Within r2SCAN with independent particles and HSE06's gap, where absorption reaches 1 per μm, ordered BeTe₀.₆Se₀.₄ [C2, monoclinic] (remark: by direct transitions alone, 1.20 eV above the indirect gap) is found to have an optical absorption edge taken at α = 1 μm⁻¹ of 4.04 eV.